Calculated properties

Calculations on beta-gallium monotelluride with r2SCAN+rVV10 yield a thermal pressure at 300 K (a) of 0.94 MPa/K, a thermal pressure at 300 K (b) of 0.94 MPa/K and a thermal pressure at 300 K (c) of 0.58 MPa/K. With r2SCAN, we obtain for Ba1 Ca6 Mg2 (C2/m, #12) a log moment slope with log volume of -0.04 and a hydrostatic bulk modulus of 18.5 GPa. Calculations on Co4 Pd1 Pt4 (I4/mmm, #139) with r2SCAN + spin-orbit coupling yield a magnetic anisotropy constant of 3.55 MJ/m³, a magnetic anisotropy energy of 0.67 meV per magnetic atom, a magnetic anisotropy field of 9.8 T, a magnetic hardness parameter of 2.31, a bound on the energy product of 166 kJ/m³ and a spin magnetisation of 0.91 T. With r2SCAN+rVV10, we obtain for La5ZnTe4 (I4/m) (remark: metallic, and in good metals electrons carry most of the heat) a bulk over shear modulus of 2.01, a longitudinal sound speed of 3.86 km/s, a transverse sound speed of 2.11 km/s, a mean sound speed of 2.35 km/s, a Debye temperature of 218 K and a minimum lattice thermal conductivity of 0.44 W/(m K). With r2SCAN, we obtain for Bi1 Sc2 Se1 (R3m, #160) (remark: metallic, and in good metals electrons carry most of the heat) a bulk over shear modulus of 1.68, a longitudinal sound speed of 4.40 km/s, a transverse sound speed of 2.54 km/s, a mean sound speed of 2.82 km/s, a Debye temperature of 292 K and a minimum lattice thermal conductivity of 0.64 W/(m K). With r2SCAN+U, we obtain for Fe1 Mg2 O6 Sb1 (P21/m, #11) a shear modulus of 90.1 GPa, a Young's modulus of 231 GPa, a Poisson ratio of 0.28, a density of 5.17 g/cm³, a hydrostatic bulk modulus of 178 GPa and a universal anisotropy index of 0.11. Calculations on F6 Pu1 Ti1 (P-1, #2) with r2SCAN+U yield an electron mass (at 15° from the normal to the ac plane) of 6.1 m_e, an electron mass (at 13° from [10−1]) of 9.8 m_e and an electron mass (at 16° from [1−11]) of 24 m_e. With r2SCAN+rVV10 shifted to the HSE06 gap, we obtain for S1 Se1 Zr1 (Pmn21, #31) a refractive index at 589 nm (along a) of 4.60, a refractive index at 589 nm (along b) of 4.36 and a refractive index at 589 nm (along c) of 3.17. Calculations on Ru1 Se1 Te1 (P21/c, #14) with r2SCAN yield a shear modulus of 80.7 GPa, a Young's modulus of 199 GPa, a Poisson ratio of 0.24, a density of 8.21 g/cm³, a hydrostatic bulk modulus of 125 GPa and a universal anisotropy index of 0.41. With r2SCAN, we obtain for ordered MgTe0.25Se0.5S0.25 (I-42m, #121) a net moment of 0.0 μB per atom. Calculations on the V_{As}–B_{Ga} pair in zincblende gallium monoarsenide (F-43m, #216) with HSE06 (remark: B_Ga–v_As can rearrange into a lower defect; shallow levels aren't counted) yield a highest stable charge of 3 e. With r2SCAN + spin-orbit coupling, we obtain for ordered VFeCoGa0.5Al0.5 (P-4m2, #115) an orbital moments (spins along c, Co) of 0.041 μB and an orbital moments (spins along [1 −1 0], Co) of 0.041 μB. With r2SCAN+rVV10, we obtain for Na1 Rb2 Sb2 Sc1 (Ibam, #72) an electrons per atom (filled shells, Sb 5p) of 4.5 and a band centre from the valence band top (filled shells, Sb 5p) of -1.18 eV. With r2SCAN+rVV10, we obtain for TaNi2Te3 (P21/m) an elastic constant (C11) of 39.2 GPa, an elastic constant (C12) of 26.6 GPa, an elastic constant (C13) of 24.1 GPa, an elastic constant (C22) of 93.6 GPa, an elastic constant (C23) of 33.1 GPa and an elastic constant (C33) of 98.1 GPa. Calculations on RbTl2In3Cl6 (C2/m) with HSE06 yield a theoretical band gap of 2.9 eV. With HSE06, we obtain for Ag1 Ga1 Sc1 (P-6m2, #187) a lowest optical phonon at the zone centre (negative if imaginary) of 93.53 cm⁻¹. Calculations on Cl2 Np1 Se2 (C2/m, #12) with r2SCAN+rVV10 yield a hole density of states mass of 6.3 m_e, an effective density of valence states at 300 K of 4e+20 per cm³ and a distance to the next valence band of its spin of 0.05 eV. With r2SCAN+rVV10 and r2SCAN, we obtain for Ag2 Mg1 Se4 Sn1 (I-4, #82) a strongest infrared line of 284 cm-1, a strongest infrared line's intensity of 409 km/mol, a total infrared intensity of 1313 km/mol and a highest polar longitudinal frequency of 298 cm-1. Calculations on ordered In0.4Ga0.4Al0.2As0.8P0.2 (Cm, #8) with MACE-MPA-0+D3(BJ) (machine-learned potential) yield a shear modulus (Hill average) of 28.36 GPa, a Young's modulus (Hill average) of 74.81 GPa, a highest zone-centre vibration of the computed cell of 348.6 cm⁻¹, an energy of mixing from In2Ga2AlP5 and In2Ga2AlAs5 in the Imm2 structure of 2.993 meV/atom, a Poisson's ratio (Hill average) of 0.319 and a Vickers hardness (empirical estimate) of 4.282 GPa. Calculations on NbRh3(111) (Pm-3m) deposited on ZrO2(110) (P21/c) with r2SCAN+rVV10 yield a shortest distance across of 1.98 Å and an interface dipole of 1.62 eV. Calculations on Ti3MoPd (Cmcm) with r2SCAN yield a width of hyperbolic range of 0.00 eV and a mean interband ε2 from 800 to 2500 nm of 60. With r2SCAN, we obtain for Y4HfN4 (I4/m) a volume of 16 Å³ per atom. With r2SCAN, we obtain for hexagonal perovskite Ba3ZnRu2O9 an energy of formation of -2.1 eV per atom. With r2SCAN, we obtain for TiCu3 (Pmmn) a nearest neighbours (Cu–Cu) of 2.51 Å and a nearest neighbours (Ti–Cu) of 2.56 Å. With r2SCAN+rVV10, we obtain for Zr3Al3C5(0001) (P63/mmc) deposited on SrBi2Ta2O9(100) (Cmc21) a shortest distance across of 1.76 Å and an interface dipole of -1.91 eV. Calculations on Co3 Pd1 (P63/mmc, #194) (spin-polarized, FM) with PBEsol yield a density of states within about 0.2 eV of the Fermi level of 0.625 states/eV per atom, a spin polarisation near the Fermi level of -53.66 % and a largest spin moment on one atom of 1.865 μB. Calculations on dilanthanum triselenide (0001) (R-3c, #167) (thickness t = 9.8 Å) with r2SCAN yield a surface energy of 0.3 J/m². With r2SCAN + spin-orbit coupling, we obtain for Cr4AlB6 MAB phase a magnetic anisotropy constant of 0.28 MJ/m³, a magnetic anisotropy energy of 0.081 meV per magnetic atom, a magnetic anisotropy field of 2.0 T, a magnetic hardness parameter of 1.73, a bound on the energy product of 23 kJ/m³ and a spin magnetisation of 0.34 T. Calculations on C16H19NO4 (P21) with r2SCAN + spin-orbit coupling yield a valence spin splitting of 0.00 meV and a conduction spin splitting of 0.00 meV. Calculations on Al1 S4 Y5 (I4/m, #87) with phonons alone in r2SCAN, at 300 K yield a mean free path of electrons at 300 K of 8.6 nm and a phonon-limited resistivity at 300 K of 27.54 μΩ cm. With r2SCAN, we obtain for Mg6Ga5Ge (Cmmm) a states at the Fermi level per eV per atom of its element (Ga 4s) of 0.086, a states at the Fermi level per eV per atom of its element (Ga 4p) of 0.43, a states at the Fermi level per eV per atom of its element (Ge 4s) of 0.071 and a states at the Fermi level per eV per atom of its element (Ge 4p) of 0.41. Calculations on PdIn3 (Pnma) with r2SCAN yield a field gradient Vzz (Pd) of 0.39 ×10²¹ V/m², a field gradient's asymmetry (Pd) of 0.19, a quadrupole coupling size (Pd) of 6.17 MHz and a highest NQR line (Pd) of 1.84 MHz.